First-principles data

- barium zinc nitride (Ba2ZnN2) [I4/mmm], at 300 K: r2SCAN phonon frequency below which 50% of the heat is carried 59 1/cm, phonon frequency below which 90% of the heat is carried 264 1/cm
- barium strontium germanide (BaSrGe3) [Cmcm]: r2SCAN interband imaginary permittivity ε″ at 3 eV 12, interband imaginary permittivity ε″ at 5 eV 6.1
- NASICON-type AgO12P3Ti2: r2SCAN vibrational Helmholtz energy A_vib at 50 K 88 meV/atom, vibrational Helmholtz energy A_vib at 100 K 86 meV/atom, vibrational Helmholtz energy A_vib at 200 K 77 meV/atom, vibrational Helmholtz energy A_vib at 298 K 61 meV/atom, vibrational Helmholtz energy A_vib at 600 K -19 meV/atom, vibrational Helmholtz energy A_vib at 1000 K -176 meV/atom
- amorphous Ge32Sb15Se28Te25: r2SCAN+rVV10 (remark: a learned potential made the glass) harmonic lattice specific heat CV at 100 K 0.199 J/(g K), harmonic lattice specific heat CV at 150 K 0.228 J/(g K), harmonic lattice specific heat CV at 200 K 0.241 J/(g K), harmonic lattice specific heat CV at 250 K 0.248 J/(g K), harmonic lattice specific heat CV at 300 K 0.252 J/(g K), harmonic lattice specific heat CV at 400 K 0.256 J/(g K)
- tilasite (AsCaFMgO4), (11-1) slab, top layer Ca, then O, from the bulk band edges: r2SCAN surface electron affinity χ 1.32 eV
- ScPt2Si3 [C2/m]: r2SCAN modulus of rigidity (G) 62.7 GPa, modulus of elasticity in tension 167 GPa, transverse contraction ratio 0.33, ρ 9.02 g cm⁻³, K 164 GPa, Ranganathan–Ostoja-Starzewski anisotropy index 0.32
- niobium ruthenium silicide (Nb2Ru5Si) [Pbam]: r2SCAN real part ε1 of the complex permittivity for 633 nm light 19, imaginary dielectric function ε2(633 nm) 28
- titanium molybdenum silicide (TiMo5Si4) [P4/mmm]: PBEsol DOS within ~0.2 eV of EF 0.881 states/eV per atom, Voigt–Reuss–Hill shear modulus 63.23 GPa, modulus of elasticity (Hill average) 172.6 GPa, c11 281.7 GPa, c12 176.9 GPa, c13 166.0 GPa
- strontium neodymium osmium oxide (Sr2NdOsO6) [C2/m]: HSE06 (remark: 4f levels left out) computed band gap 2.24 eV
- Cl6Hg3Te2U [P21/c]: r2SCAN+rVV10 principal component of the electric field gradient at the tellurium site -17.2 ×10²¹ V/m², ηQ(Te) 0.24
- cerium ruthenium aluminum carbide (Ce2Ru2Al2C) [C2/m], -1% uniaxial strain along [100]: PBEsol maximum first-shell bond length around aluminum 2.732 Å, mean strain normal to the load axis 0.303 %
- S2Te5Y5 [C2/m]: r2SCAN+rVV10 K0 63 GPa
- Cl4Cr12F2Ge6O27 [C2]: r2SCAN+U+rVV10 K0 30 GPa
- MgZnSe2 [P-4m2], at 300 K: r2SCAN+rVV10 phonon frequency below which 50% of the heat is carried 47 1/cm, phonon frequency below which 90% of the heat is carried 96 1/cm
- C4H4Li2O6 [C2221], at 300 K: r2SCAN+rVV10 frequency at which the normalised accumulated lattice thermal conductivity for 100 nm crystallites reaches 50% 66 1/cm, frequency at which the normalised accumulated lattice thermal conductivity for 100 nm crystallites reaches 90% 201 1/cm
- Ag4Cl2Te [Cc]: r2SCAN+rVV10 mean atomic volume 23.2 A^3/atom
- Rh0.5Ni0.5Al [Pm-3m], random alloy: r2SCAN ΔEf -0.89 eV atom⁻¹
- RbScCdF6 [P312]: HSE06 ρ 3.428 g cm⁻³, mean nearest-neighbor separation 2.145 Å, cell length a 5.819 Å, avg. NN distance at the Rb site (6 neighbors) 2.880 Å
- At3CsTi [P63/mmc]: r2SCAN + SOC MAE per unit volume 0.93 MJ/m³, magnetic anisotropy ΔE 1.2 meV per magnetic atom
- calcium manganese nitride (Ca2Mn2N3) [C2/m]: r2SCAN visible transmittance T_vis at a film thickness of 10 nm 41 %, width of the photon-energy range with hyperbolic dispersion 0.40 eV, average imaginary part of the interband relative permittivity (800–2500 nm) 7.7
- HfO4Si [I41/amd], fluorine-on-oxygen substitution paired with the hafnium vacancy: r2SCAN (remark: the host may rearrange around F_O–v_Hf(+2); a lower state of F_O–v_Hf(+2) may be missing; the host may rearrange around F_O–v_Hf(+1)) (+/2+) charge transition level above the VBM 0.15 eV
- La3GeN2 [I4/mmm]: revTPSS (remark: doubtful: it includes the strain energy of another functional's geometry) ΔEf -1.02 eV atom⁻¹
- Cu2NiMn3O8 [R-3m], at 600 K: r2SCAN+U phonon thermal conductivity 2.8 W/m·K, isotopically pure lattice thermal conductivity 2.8 W/m·K, polycrystalline lattice thermal conductivity (100 nm grain size) 2.4 W/m·K, phononic thermal diffusivity 0.74 mm²/s, volumetric heat capacity at constant volume 3.80 MJ/(m³ K), heat-capacity-weighted anharmonic phonon linewidth as a percentage of frequency 6.1
- Ta3Ga2 [P4/mbm], electrons: HSE06 + SOC thermoelectric power at 600 K and a carrier density of 1e+18 cm⁻³ 15 uV/K, thermoelectric power at 600 K and a carrier density of 1e+19 cm⁻³ 15 uV/K, thermoelectric power at 600 K and a carrier density of 1e+20 cm⁻³ 15 uV/K, thermoelectric power at 600 K and a carrier density of 1e+21 cm⁻³ 17 uV/K